{"formula": "orthorhombic intermetallic TiTaRh5Pt", "sg": "Pmm2", "xc": "r²SCAN", "unit-cell volume (8 atoms) [Å³]": 114.8, "volume per atom [Å³]": 14.35}
{"formula": "trigonal MgCd2Zn3Te6 (magnesium cadmium zinc telluride)", "sg": "P3m1", "xc": "HSE06", "unit-cell volume [Å³]": 382.4, "number of formula units Z": 1}
{"formula": "trigonal LaScCu2Si2 (lanthanum scandium copper silicide)", "sg": "P-3m1", "xc": "r²SCAN", "unit-cell volume (Z = 1) [Å³]": 110.4}
{"formula": "tetragonal intermetallic NbZnAl2", "sg": "P4/mmm", "xc": "r²SCAN", "unit-cell volume (4 atoms) [Å³]": 61.24}
{"formula": "RbV2HS2", "sg": "P4/mmm", "xc": "HSE06", "unit-cell volume [Å³]": 111.6, "number of atoms in the cell": 6}
{"formula": "pyrite-type zinc disulfide", "xc": "rev-vdW-DF2", "unit-cell volume (Z = 4) [Å³]": 211.3}
{"formula": "hexagonal Ta3Nb2N5 (tantalum niobium nitride)", "sg": "P-6m2", "xc": "GGA-PBEsol", "unit-cell volume [Å³]": 106.4, "number of formula units Z": 1}
{"formula": "orthorhombic LiAuB2C2", "sg": "Imm2", "xc": "PET-OMAD-S (machine-learned potential)", "unit-cell volume [Å³]": 230.7, "number of atoms in the cell": 24}
{"formula": "monoclinic LaY2O3Br3", "sg": "C2/m", "xc": "r²SCAN", "unit-cell volume [Å³]": 785.2, "number of formula units Z": 4}
{"formula": "cubic CrAsS", "sg": "P213", "xc": "r²SCAN", "unit-cell volume (Z = 4) [Å³]": 210.7, "volume per atom [Å³]": 17.56}
{"formula": "orthorhombic intermetallic BaZn2", "sg": "Imma", "xc": "PET-MAD-S 1.6 (machine-learned potential)", "unit-cell volume [Å³]": 333.7, "number of atoms in the cell": 12}
{"formula": "MgZn3SeTe3", "sg": "R3m", "xc": "PET-MAD-S 1.6+D3(BJ) (machine-learned potential)", "unit-cell volume (hexagonal axes) [Å³]": 661.1, "number of formula units Z": 3}
{"formula": "cubic As2Sn2O7", "sg": "Fd-3m", "xc": "r2SCAN+D3(BJ)-ATM", "unit-cell volume (Z = 8) [Å³]": 1069, "volume per atom [Å³]": 12.14}
{"formula": "tetragonal BaLa2ZnO5 (barium lanthanum zinc oxide)", "sg": "I4/mcm", "xc": "HSE06", "unit-cell volume (36 atoms) [Å³]": 550.4}
{"formula": "monoclinic ordered Ta0.5Nb0.5P", "sg": "Pc", "xc": "PET-OMat-S (machine-learned potential)", "unit-cell volume [Å³]": 128.3, "number of atoms in the cell": 8, "volume per atom [Å³]": 16.04}
{"formula": "2H delafossite copper indium oxide", "xc": "MACE-MPA-0 (machine-learned potential)", "unit-cell volume [Å³]": 115.2, "number of formula units Z": 2, "volume per atom [Å³]": 14.40}